When orthorhombic Ba₃SrSi₂ in Pmc2₁ is calculated with r2SCAN, the gap slope with pressure is -38.3 meV/GPa, the theoretical gap slope with log volume is 0.90 eV, the theoretical least direct gap slope with log volume is 0.90 eV and the hydrostatic bulk modulus is 23.6 GPa.

We ran r2SCAN on monoclinic AgCuGaF₆ in C2/c and found that its gap slope with pressure is -72.3 meV/GPa, its theoretical gap slope with log volume is 3.25 eV, its theoretical least direct gap slope with log volume is 3.19 eV, its log moment slope with log volume is 0.23 and its hydrostatic bulk modulus is 45.0 GPa.

We ran r2SCAN on monoclinic CaMg₃GeN₄ in Cm and found that its gap slope with pressure is 30.2 meV/GPa, its theoretical gap slope with log volume is -3.59 eV, its theoretical least direct gap slope with log volume is -3.69 eV and its hydrostatic bulk modulus is 119 GPa.

When cubic BiCoSe in P2₁3 is calculated with r2SCAN, the gap slope with pressure is -0.4 meV/GPa, the theoretical gap slope with log volume is 0.04 eV, the theoretical least direct gap slope with log volume is -0.11 eV and the hydrostatic bulk modulus is 101 GPa.

We ran r2SCAN+rVV10 on Co(BrO4)2·6H2O in P-3m1 and found that its gap slope with pressure is -86.0 meV/GPa, its theoretical gap slope with log volume is 1.46 eV, its theoretical least direct gap slope with log volume is 1.47 eV, its log moment slope with log volume is -0.01 and its hydrostatic bulk modulus is 16.9 GPa.

We ran r2SCAN+U on orthorhombic LiV₂O₅ in Pmn2₁ and found that its gap slope with pressure is -34.2 meV/GPa, its theoretical gap slope with log volume is 1.57 eV, its theoretical least direct gap slope with log volume is 1.58 eV, its log moment slope with log volume is 0.04 and its hydrostatic bulk modulus is 45.7 GPa.

When triclinic C₃H₁₀CaCl₂N₂O₄ in P1̄ is calculated with r2SCAN+rVV10, the gap slope with pressure is 20.0 meV/GPa, the theoretical gap slope with log volume is -0.36 eV, the theoretical least direct gap slope with log volume is -0.67 eV and the hydrostatic bulk modulus is 18.2 GPa.

When tetragonal BaSr₂CrO₅ in I4/mcm is calculated with r2SCAN+U, the gap slope with pressure is -12.5 meV/GPa, the theoretical gap slope with log volume is 1.08 eV, the theoretical least direct gap slope with log volume is 0.63 eV, the log moment slope with log volume is 0.08 and the hydrostatic bulk modulus is 86.7 GPa.